Simulation summary

MgBe2Te3 (space group Cc), Te vacancy, site 4a: 0.36 0.23 0.63; r2SCAN+rVV10 with HSE06 band edges (remark: further charges may be stable); emission width at 300 K (electron capture at charge +1): 0.46 eV
SrCuSbOSe2 (space group P21/m), F incorporated on the O sublattice; r2SCAN with HSE06 band edges; emission width at 300 K (hole capture at charge 0): 0.34 eV